DFT-r2SCAN run on Sc2TiAlN (space group P4/mmm) finished: mean interband ε2 from 800 to 2500 nm = 14